First-principles data

* boron subphosphide (#166), -1.2% biaxial strain in the (0001) plane: DFT (PBEsol) directionally averaged hole effective mass (harmonic mean) 0.740 m_0, E_strain 4.919 meV/atom, mean biaxial stress (tension positive) -6.790 GPa
* W2Se3S, atomically thin sheet: DFT (PBE) directionally averaged hole effective mass (harmonic mean) 0.446 m_0
* ScAl2N3 (I-4m2): SCAN (remark: doubtful) directionally averaged hole effective mass (harmonic mean) 1.761 m_0
* alpha-Cs3Sb2Cl9 (P321): DFT-LDA directionally averaged hole effective mass (harmonic mean) 0.913 m_0
* Mg4H3F5 (Imm2): DFT (PBEsol) directionally averaged hole effective mass (harmonic mean) 1.473 m_0, Voigt–Reuss–Hill shear modulus 42.68 GPa, VRH-averaged elastic modulus E 108.2 GPa, maximum zone-centre vibrational frequency of the computational cell 1408 cm^-1, mixing energy relative to MgF2 and MgH2 in the P42/mnm structure 20.42 meV/atom, Poisson's ratio (Hill) 0.268
* Al2ZrO5 (#63), +3.38% shear strain between [100] and [001]: r2SCAN meta-GGA directionally averaged hole effective mass (harmonic mean) 1.167 m_0, E_strain 4.356 meV/atom, tangential stress 3.686 GPa
* layered lithium cobalt oxide, at 5 GPa: DFT (PBE) (remark: doubtful) directionally averaged hole effective mass (harmonic mean) 3.705 m_0
* B1 strontium telluride: DFT (PBEsol) directionally averaged hole effective mass (harmonic mean) 0.323 m_0
* HgMg2S3 (P3m1): GLLB-SC directionally averaged hole effective mass (harmonic mean) 0.483 m_0
* B2AlAs3 (I-4m2): rSCAN directionally averaged hole effective mass (harmonic mean) 0.241 m_0
* platinum(II) sulfide (#131), -0.75% uniaxial strain along [001]: revTPSS (remark: doubtful) directionally averaged hole effective mass (harmonic mean) 0.364 m_0
* PbCdBr4, atomically thin sheet, -0.5% biaxial strain in its plane: GLLB-SC directionally averaged hole effective mass (harmonic mean) 1.193 m_0